Simulation summary

| compound | symmetry | functional | remark | result |
|---|---|---|---|---|
| TiSe3 | P21/m | HSE06+SOC | - | intrinsic carrier concentration ni at T = 300 K 4.7e+15 cm^-3; intrinsic carrier concentration ni at T = 600 K 1.3e+18 cm^-3; intrinsic carrier concentration ni at T = 900 K 1.1e+19 cm^-3 |
| orthorhombic PdZrGe | Pnma | r2SCAN+SOC | The undoped crystal's own electrons and holes change the coefficient by 10 μV/K or more up to 10²⁰ per cm³ at 300 K, up to 10²¹ at 600 K and up to 10²¹ at 900 K, and the second set's often at heavier doping and lower temperature too. Those values, of which some even have their sign reversed, hang on the overlap, and on giving electrons and holes the same relaxation time. HSE06 gives these bands no gap | intrinsic carrier concentration ni at T = 300 K 1e+20 cm^-3; intrinsic carrier concentration ni at T = 600 K 1.8e+20 cm^-3; intrinsic carrier concentration ni at T = 900 K 3.4e+20 cm^-3 |
| trigonal Bi₂Mg₂Sr | P3̄m1 | HSE06+SOC | - | intrinsic carrier concentration ni at T = 300 K 8.8e+13 cm^-3; intrinsic carrier concentration ni at T = 600 K 7.4e+16 cm^-3; intrinsic carrier concentration ni at T = 900 K 1.2e+18 cm^-3 |
| rhombohedral Cu₄SrAs₂ | R3̄m | HSE06+SOC | - | intrinsic carrier concentration ni at T = 300 K 7.4e+20 cm^-3; intrinsic carrier concentration ni at T = 600 K 7.7e+20 cm^-3; intrinsic carrier concentration ni at T = 900 K 8.2e+20 cm^-3 |
| monoclinic AuAsO₃ | C2/m | r2SCAN+SOC | The undoped crystal's own electrons and holes change the coefficient by 10 μV/K or more up to 10²⁰ per cm³ at 300 K, up to 10²⁰ at 600 K and up to 10²¹ at 900 K, and the second set's often at heavier doping and lower temperature too. Those values, of which some even have their sign reversed, hang on the overlap, and on giving electrons and holes the same relaxation time. r2SCAN can close a real gap. HSE06 gives these bands a gap of 0.30 eV | intrinsic carrier concentration ni at T = 300 K 3.3e+19 cm^-3; intrinsic carrier concentration ni at T = 600 K 9.1e+19 cm^-3; intrinsic carrier concentration ni at T = 900 K 1.6e+20 cm^-3 |
| monoclinic PdAg₂P₂O₇ | C2/c | r2SCAN+SOC | The undoped crystal's own electrons and holes change the coefficient by 10 μV/K or more up to 10¹⁸ per cm³ at 900 K, and the second set's often at heavier doping and lower temperature too. Those values hang on the gap, and on giving electrons and holes the same relaxation time. r2SCAN usually makes a gap too narrow. HSE06 gives these bands a gap of 3.13 eV | intrinsic carrier concentration ni at T = 900 K 5.5e+16 cm^-3 |
| tetragonal AlCd₂AgO₄ | I4̄2m | HSE06+SOC | - | intrinsic carrier concentration ni at T = 900 K 3.5e+16 cm^-3 |
| Sr2Sb2O2S3 | C2/m | HSE06+SOC | - | intrinsic carrier concentration ni at T = 900 K 4e+15 cm^-3 |